{"compound": "Ir2TaTi3", "space_group": "P4/mmm", "method": "DFT (r2SCAN)", "volume [Å³/atom]": 15.6}
{"compound": "Y6P5F", "space_group": "C2/m", "method": "DFT (r2SCAN)", "volume [Å³/atom]": 22.0}